Simulation summary

1. Sr2FeO3Br [P4/nmm]: r²SCAN+U+rVV10 mean on site force constant (Sr) 118 N/m, mean on site force constant (Fe) 280 N/m, mean on site force constant (O) 153 N/m, mean on site force constant (Br) 62 N/m
2. monoclinic CaFMgO4P [C2/c]: r2SCAN mean on site force constant (Ca) 128 N/m, mean on site force constant (Mg) 207 N/m, mean on site force constant (P) 1008 N/m, mean on site force constant (O) 329 N/m, mean on site force constant (F) 171 N/m
3. La2H4S [R-3m]: r2SCAN mean on site force constant (La) 164 N/m, mean on site force constant (H) 49 N/m, mean on site force constant (S) 93 N/m
4. beta-Sn [I41/amd]: r2SCAN mean on site force constant (Sn) 57 N/m
5. rhombohedral CaHfN2 [R-3m]: r2SCAN mean on site force constant (Ca) 159 N/m, mean on site force constant (Hf) 276 N/m, mean on site force constant (N) 189 N/m
6. monoclinic zinc bisulfate [P21/c]: r2SCAN mean on site force constant (Zn) 131 N/m, mean on site force constant (H) 230 N/m, mean on site force constant (S) 1270 N/m, mean on site force constant (O) 412 N/m
7. SrAg2TiF8 [P2/m]: r2SCAN mean on site force constant (Ag) 60 N/m, mean on site force constant (Sr) 96 N/m, mean on site force constant (Ti) 456 N/m, mean on site force constant (F) 106 N/m
8. orthorhombic RuSiTi [Pnma]: r2SCAN mean on site force constant (Ti) 128 N/m, mean on site force constant (Ru) 251 N/m, mean on site force constant (Si) 220 N/m
9. tetragonal Al8Cr4Tb [I4/mmm]: r2SCAN mean on site force constant (Tb) 106 N/m, mean on site force constant (Cr) 159 N/m, mean on site force constant (Al) 116 N/m
10. orthorhombic O10P2SrV2 [Fdd2]: r²SCAN+U mean on site force constant (Sr) 122 N/m, mean on site force constant (V) 436 N/m, mean on site force constant (P) 984 N/m, mean on site force constant (O) 329 N/m
11. trigonal GdLi3P2 [P-3m1]: r2SCAN mean on site force constant (Li) 56 N/m, mean on site force constant (Gd) 115 N/m, mean on site force constant (P) 108 N/m
12. Sr2FeF7 [P21/c]: r²SCAN+U mean on site force constant (Sr) 128 N/m, mean on site force constant (Fe) 279 N/m, mean on site force constant (F) 102 N/m
13. orthorhombic CaLiO4V [Cmcm]: r2SCAN mean on site force constant (Li) 49 N/m, mean on site force constant (Ca) 143 N/m, mean on site force constant (V) 815 N/m, mean on site force constant (O) 235 N/m
14. NaLa2OsO6 [P21/c]: r2SCAN mean on site force constant (Na) 92 N/m, mean on site force constant (La) 169 N/m, mean on site force constant (Os) 627 N/m, mean on site force constant (O) 175 N/m
15. monoclinic ordered NiGe0.5Si0.5 [P21/m]: r2SCAN mean on site force constant (Ni) 155 N/m, mean on site force constant (Ge) 159 N/m, mean on site force constant (Si) 166 N/m
16. monoclinic F2FeO2Sb [C2/c]: r²SCAN+U mean on site force constant (Fe) 272 N/m, mean on site force constant (Sb) 279 N/m, mean on site force constant (O) 203 N/m, mean on site force constant (F) 109 N/m
17. monoclinic GaI4Tl [P21/c]: r²SCAN+rVV10 mean on site force constant (Tl) 19 N/m, mean on site force constant (Ga) 146 N/m, mean on site force constant (I) 59 N/m
18. monoclinic AgF5Fe [C2/c]: r²SCAN+U mean on site force constant (Ag) 212 N/m, mean on site force constant (Fe) 329 N/m, mean on site force constant (F) 114 N/m
19. AuCu3-type In3Sc [Pm-3m]: r2SCAN mean on site force constant (Sc) 71 N/m, mean on site force constant (In) 70 N/m
20. monoclinic NiO6PdY2 [P21/c]: r²SCAN+U mean on site force constant (Y) 209 N/m, mean on site force constant (Ni) 211 N/m, mean on site force constant (Pd) 589 N/m, mean on site force constant (O) 192 N/m
21. monoclinic Br4CrLi [P2/m]: r²SCAN+U+rVV10 mean on site force constant (Li) 29 N/m, mean on site force constant (Cr) 178 N/m, mean on site force constant (Br) 79 N/m
22. orthorhombic La3Sn7 [Cmmm]: r2SCAN mean on site force constant (La) 94 N/m, mean on site force constant (Sn) 62 N/m
23. cubic Ba2Ir3O9 [I23]: r2SCAN mean on site force constant (Ba) 90 N/m, mean on site force constant (Ir) 613 N/m, mean on site force constant (O) 210 N/m
24. YGG garnet: r2SCAN mean on site force constant (Y) 217 N/m, mean on site force constant (Ga) 335 N/m, mean on site force constant (O) 223 N/m